First-principles data

Nb6AlSn (Pm-3, cubic); DFT-PBEsol; conventional cell volume (Z = 1) 140.5 Å³
CaSn2O4 (Imma, orthorhombic); DFT (r2SCAN); cell volume (28 atoms) 430.6 Å³
CsRbBi2F8 (P2/m, monoclinic); DFT (r2SCAN); unit cell volume 228.9 Å³; number of formula units Z 1; volume per atom 19.07 Å³
CuNi2CrO6 (R-3m, rhombohedral); r²SCAN+U; cell volume V (hexagonal axes, 30 atoms) 308.4 Å³; volume per atom 10.28 Å³
Hf4InGa (C2/m); DFT-PBEsol; cell volume 241.7 Å³; number of formula units Z 2
ordered Sn0.8Ge0.1Si0.1 (I-4, tetragonal); DFT-PBEsol; volume of the unit cell (20 atoms) 637.2 Å³
Hg3STe2 (I-4m2, tetragonal); Stillinger-Weber (force field); conventional cell volume 366.9 Å³; number of formula units Z 2
BaCdSn (P-62m, hexagonal); DFT (r2SCAN); cell volume (9 atoms) 292.9 Å³
Rb2NaTl3I6 (C2/m, monoclinic); r²SCAN+rVV10; unit cell volume (Z = 2) 1024 Å³
Mo2As3P (P1); DFT-PBEsol; unit cell volume 193.3 Å³; number of atoms in the cell 12; volume per atom 16.11 Å³
CoNi3Si8 (Pm-3m, cubic); DFT (r2SCAN); unit cell volume (12 atoms) 153.2 Å³
Sr20Ag17Au16 (Cm); r²SCAN+rVV10; cell volume V 2875 Å³; number of formula units Z 2
TaGe (F-43m); CHGNet 0.3.0 (machine-learned potential); cell volume 207.6 Å³; number of formula units Z 4
CePrH4 (R-3m, rhombohedral); PET-OMat-S (machine-learned potential); volume of the conventional unit cell (hexagonal axes) 251.1 Å³; number of formula units Z 3
Cu2Ag6Zn3Si2 (Pmma, orthorhombic); DFT (r2SCAN); unit cell volume (Z = 2) 402.5 Å³; volume per atom 15.48 Å³
SrCaNbZrO6 (F-43m, cubic); PET-MAD-S 1.6 (machine-learned potential); unit cell volume 541.0 Å³; number of formula units Z 4
LiCuGa2Se4 (I-4, tetragonal); vdW-DF; unit-cell volume 399.4 Å³; number of formula units Z 2
L12 TaCo3 (Pm-3m, cubic); DFT (r2SCAN); unit cell volume (4 atoms) 47.28 Å³; volume per atom 11.82 Å³
ordered Cu2HgSiS2Te0.5Se1.5 (P1, triclinic); DFT-PBEsol; cell volume V 334.9 Å³; number of atoms in the cell 16
CSi3 (C2/m); PET-OMAD-S (machine-learned potential); unit-cell volume (16 atoms) 244.7 Å³
In2ScAl2N5 (I-4m2, tetragonal); DFT (r2SCAN); unit cell volume 263.3 Å³; number of formula units Z 2; volume per atom 13.16 Å³
Ca4Ni3(CN)2C (C2/m, monoclinic); DFT (r2SCAN); volume of the conventional unit cell 355.7 Å³; number of atoms in the cell 24
Co3Ir7 (C2/m, monoclinic); DFT (r2SCAN); volume of the conventional unit cell 267.2 Å³; number of formula units Z 2
Lu6IrBr10 (P-1, triclinic); r²SCAN+rVV10; unit cell volume 499.1 Å³; number of formula units Z 1; volume per atom 29.36 Å³
Ra3TeSe2 (P-3m1); r²SCAN+rVV10; cell volume (6 atoms) 250.6 Å³; volume per atom 41.76 Å³
Ga5As4Sb (I-4m2, tetragonal); vdW-DF3-opt2; volume of the conventional unit cell 487.5 Å³; number of formula units Z 2; volume per atom 24.38 Å³
Pt2Ge (P63/mmc, hexagonal); PET-OMat-S (machine-learned potential); volume of the unit cell (Z = 2) 96.06 Å³
LuPO4 (P21/c); MACE-MPA-0 (machine-learned potential); unit cell volume 266.3 Å³; number of formula units Z 4
AlB4N5 (I-4, tetragonal); hybrid DFT (HSE06); unit-cell volume 132.5 Å³; number of formula units Z 2; volume per atom 6.624 Å³
B6N5Sb (Amm2, orthorhombic); PBE+D3(BJ); cell volume V 250.2 Å³; number of atoms in the cell 24
RhNi4Cu4 (I4/mmm); DFT (r2SCAN); unit cell volume (18 atoms) 204.2 Å³
WNi7 (Fm-3m, cubic); DFT (r2SCAN); cell volume V 356.2 Å³; number of formula units Z 4